DFT results

strained cells' stresses (r2SCAN+rVV10) gives Ca3Bi2Te6 (R-3m) a longitudinal modulus M passed to AMSET of 62 GPa.
strained cells' stresses (r2SCAN) predicts that TlAu2InTe4 (I222) (temperature: 600, bands: hse06, carriers: holes, doping: 19) has a longitudinal modulus M passed to AMSET of 28 GPa.